| crystal | symmetry | functional | result |
|---|---|---|---|
| CdMgSSe | No. 160 | MACE-MPA-0+D3(BJ) (machine-learned potential) | cell volume (hexagonal axes, 12 atoms) 307.9 Å³; volume per atom 25.66 Å³ |
| Ba4PoI4 | C2/m | PET-MAD-S 1.6 (machine-learned potential) | cell volume (18 atoms) 853.9 Å³; volume per atom 47.44 Å³ |